Calculated properties

| Compound | Symmetry | Method | Magnetic moment per formula unit [μB] |
|---|---|---|---|
| LiCuFeF<sub>6</sub> | P4<sub>2</sub>nm | r²SCAN | 0.00 |